Task: estimate the r²SCAN result for crystalline Hf3AlN4 in contact with a-HfSiO4, with 2 O/nm² at the interface (remark: a learned potential made the glass).
Answer: work function of the separated electrode 4.311 eV and unrelaxed work of separation 3.351 J/m^2

Q: What does r²SCAN give for RuTi in contact with a-HfSiO4 (remark: a learned potential made the glass)?
A: The work function of the separated electrode is 3.492 eV and the unrelaxed work of separation is 2.215 J/m^2.

Q: What does r²SCAN give for Lu3Ni on amorphous HfSiO4 (remark: a learned potential made the glass)?
A: The work function of the separated electrode is 2.94 eV and the unrelaxed work of separation is 2.94 J/m^2.

Task: estimate the r²SCAN result for CuPt in contact with a-ZrO2 (remark: a learned potential made the glass).
Answer: work function of the separated electrode 4.841 eV and unrelaxed work of separation 1.550 J/m^2

Task: estimate the r²SCAN result for Ni3Pt in contact with a-HfO2 (remark: a learned potential made the glass).
Answer: work function of the separated electrode 4.519 eV and unrelaxed work of separation 1.905 J/m^2

Task: estimate the r²SCAN result for crystalline Hf3TiC4 in contact with a-Al2O3, with 7 O/nm² at the interface (remark: a learned potential made the glass).
Answer: work function of the separated electrode 4.736 eV

Q: What does r²SCAN give for largely disordered La on amorphous Al2O3 with 2 O/nm² between them (remark: a learned potential made the glass)?
A: The work function of the separated electrode is 2.792 eV and the unrelaxed work of separation is 3.546 J/m^2.

Task: estimate the r²SCAN result for crystalline HfScN2 in contact with a-ZrO2, with 7 O/nm² at the interface (remark: a learned potential made the glass).
Answer: work function of the separated electrode 5.484 eV

Task: estimate the r²SCAN result for SnZr in contact with a-ZrO2 (remark: a learned potential made the glass).
Answer: work function of the separated electrode 3.574 eV and unrelaxed work of separation 1.836 J/m^2

Task: estimate the r²SCAN result for crystalline zirconium in contact with a-HfO2, with 4.5 O/nm² at the interface (remark: a learned potential made the glass).
Answer: work function of the separated electrode 3.793 eV and unrelaxed work of separation 3.485 J/m^2

Q: What does r²SCAN give for crystalline W3Ir in contact with a-HfSiO4, with 4.5 O/nm² at the interface (remark: a learned potential made the glass)?
A: The work function of the separated electrode is 5.138 eV and the unrelaxed work of separation is 1.250 J/m^2.

Task: estimate the r²SCAN result for crystalline Ta3NbC4 in contact with a-ZrO2, with 4.5 O/nm² at the interface (remark: a learned potential made the glass).
Answer: work function of the separated electrode 5.210 eV

Task: estimate the r²SCAN result for CuW in contact with a-Al2O3 (remark: a learned potential made the glass).
Answer: work function of the separated electrode 4.103 eV and unrelaxed work of separation 1.469 J/m^2

Task: estimate the r²SCAN result for largely disordered calcium in contact with a-Al2O3 (remark: a learned potential made the glass).
Answer: work function of the separated electrode 2.840 eV and unrelaxed work of separation 2.900 J/m^2

Q: What does r²SCAN give for Zr3Ta in contact with a-HfO2 (remark: a learned potential made the glass)?
A: The work function of the separated electrode is 3.410 eV and the unrelaxed work of separation is 3.662 J/m^2.

Q: What does r²SCAN give for RhTa in contact with a-Al2O3 (remark: a learned potential made the glass)?
A: The work function of the separated electrode is 4.17 eV and the unrelaxed work of separation is 2.37 J/m^2.

Task: estimate the r²SCAN result for crystalline Ta3ZrN4 in contact with a-ZrO2, with 4.5 O/nm² at the interface (remark: a learned potential made the glass).
Answer: work function of the separated electrode 6.082 eV